Formula, Symmetry, Functional, Unit-cell volume (Z = 4) [Å³]
GeSn2, P3m1, PET-OMat-S (machine-learned potential), 389.6